Simulation summary

Q: What does MACE-MPA-0 (machine-learned potential) give for Ir5Al6 (space group Immm, orthorhombic)?
A: The G_VRH is 111.4 GPa, the Young's modulus (Voigt–Reuss–Hill average) is 286.1 GPa, the VRH Poisson's ratio is 0.284, the polycrystalline longitudinal elastic wave velocity v_l is 5.619 km s⁻¹, the transverse sound velocity v_t of the polycrystalline aggregate is 3.086 km s⁻¹ and the elastic Debye temperature θ_D is 420.1 K.

Q: What does PET-OMAD-S (machine-learned potential) give for W6PbGe2P3 (space group Cmm2)?
A: The G_VRH is 108.5 GPa, the Young's modulus (Voigt–Reuss–Hill average) is 264.7 GPa, the maximum zone-centre vibrational frequency of the computational cell is 391.5 cm-1, the mixing energy relative to W2GeP and W2PbP in the P4mm structure is 85.70 meV atom⁻¹, the VRH Poisson's ratio is 0.220 and the polycrystalline longitudinal elastic wave velocity v_l is 4.704 km s⁻¹.

Task: estimate the PET-OMat-S+D3(BJ) (machine-learned potential) result for Ba3As2Sb (space group P-62m, hexagonal).
Answer: G_VRH 12.01 GPa, Young's modulus (Voigt–Reuss–Hill average) 31.87 GPa, elastic tensor component C11 42.34 GPa, elastic tensor component C12 24.60 GPa, elastic tensor component C13 23.82 GPa and elastic tensor component C33 46.75 GPa

Q: What does PET-MAD-S 1.6 (machine-learned potential) give for FrKAg2Te2 (space group P-3m1)?
A: The G_VRH is 13.39 GPa, the Young's modulus (Voigt–Reuss–Hill average) is 33.79 GPa, the elastic tensor component C11 is 57.47 GPa, the elastic tensor component C12 is 24.84 GPa, the elastic tensor component C13 is 10.44 GPa and the elastic tensor component C33 is 27.37 GPa.